α-quartz silica, N–H defect pair (N_{O}–Hᵢ) / PBE0 (remark: N_O–H_i(-2) is lower with its parts further apart) / pairing energy (N_{O}′ + Hᵢ′ -> (N_{O}–Hᵢ)′′, positive if bound): -0.93 eV
cubic Y2O3 in Ia-3, Ge on Y's site next to Ge on Y's site / hybrid DFT (HSE06) (remark: some electrons of Ge_Y–Ge_Y(-4) may be the host's own; the host may rearrange around Ge_Y–Ge_Y(-4); some electrons of Ge_Y(-2) may be the host's own) / pairing energy (Ge_{Y}′′ + Ge_{Y}′′ -> (Ge_{Y}–Ge_{Y})′′′′, positive if bound): 0.00 eV
h-boron nitride, Mg–vacancy defect pair (Mg_{B}–v_{B}) / PBE0 (remark: Mg_B–v_B(+1) can rearrange into a lower defect; Mg_B–v_B can rearrange into a lower defect; v_B can rearrange into a lower defect) / pairing energy (Mg_{B}• + v_{B}× -> (Mg_{B}–v_{B})•, positive if bound): 3.28 eV
beta-gallium(III) oxide, F–N defect pair (F_{O}–N_{O}) / hybrid DFT (HSE06) / pairing energy (F_{O}• + N_{O}• -> (F_{O}–N_{O})••, positive if bound): -0.35 eV / pairing energy (F_{O}• + N_{O}× -> (F_{O}–N_{O})•, positive if bound): 0.06 eV / pairing energy (F_{O}• + N_{O}′ -> (F_{O}–N_{O})×, positive if bound): 0.73 eV
beta-silicon nitride, Al–C defect pair (Al_{Si}–C_{N}) / hybrid DFT (HSE06) / pairing energy (Al_{Si}× + C_{N}• -> (Al_{Si}–C_{N})•, positive if bound): 0.01 eV / pairing energy (Al_{Si}′ + C_{N}• -> (Al_{Si}–C_{N})×, positive if bound): 0.38 eV / pairing energy (Al_{Si}′ + C_{N}× -> (Al_{Si}–C_{N})′, positive if bound): -0.45 eV / pairing energy (Al_{Si}′ + C_{N}′ -> (Al_{Si}–C_{N})′′, positive if bound): -1.37 eV
wurtzite gallium nitride in #186, As–O defect pair (As_{N}–O_{N}) / DFT (r2SCAN) / pairing energy (As_{N}• + O_{N}• -> (As_{N}–O_{N})••, positive if bound): -0.25 eV / pairing energy (As_{N}× + O_{N}• -> (As_{N}–O_{N})•, positive if bound): 0.08 eV
rutile SnO2 in P42/mnm, Zn on Sn's site next to a vacancy of O / hybrid DFT (HSE06) / pairing energy (EF at midgap, positive if bound): 2.60 eV / pairing energy (EF at the CBM, positive if bound): 1.79 eV / pairing energy (neutral defects, positive if bound): 5.26 eV
rhombohedral perovskite LAO, Ca–vacancy defect pair (Ca_{La}–v_{La}) / hybrid DFT (HSE06) (remark: the host may rearrange around Ca_La–v_La(0)) / pairing energy (neutral defects, positive if bound): 1.25 eV
alpha-Al2O3 in R-3c, Ga on Al's site next to Ti on Al's site / DFT (r2SCAN) / pairing energy (Ga_{Al}× + Ti_{Al}• -> (Ga_{Al}–Ti_{Al})•, positive if bound): 0.05 eV / pairing energy (Ga_{Al}× + Ti_{Al}× -> (Ga_{Al}–Ti_{Al})×, positive if bound): 0.03 eV / pairing energy (Ga_{Al}× + Ti_{Al}′ -> (Ga_{Al}–Ti_{Al})′, positive if bound): 0.03 eV
wurtzite ZnO in P63mc, vacancy of O next to a vacancy of O / PBE0 / pairing energy (v_{O}× + v_{O}•• -> (v_{O}–v_{O})••, positive if bound): 0.28 eV / pairing energy (v_{O}× + v_{O}× -> (v_{O}–v_{O})×, positive if bound): -0.05 eV
IGZO (InGaZnO₄) in #10, Hf–vacancy defect pair (Hf_{In}–v_{Ga}), ordered alloy structure / hybrid DFT (HSE06) (remark: Hf_In–v_Ga can rearrange into a lower defect; v_Ga can rearrange into a lower defect) / pairing energy (EF at the CBM, positive if bound): 1.11 eV
diamond cubic silicon, C–Ge defect pair (C_{Si}–Ge_{Si}) / hybrid DFT (HSE06) / pairing energy (EF at the VBM, positive if bound): -0.09 eV / pairing energy (EF at midgap, positive if bound): -0.09 eV / pairing energy (EF at the CBM, positive if bound): -0.09 eV / pairing energy (neutral defects, positive if bound): -0.09 eV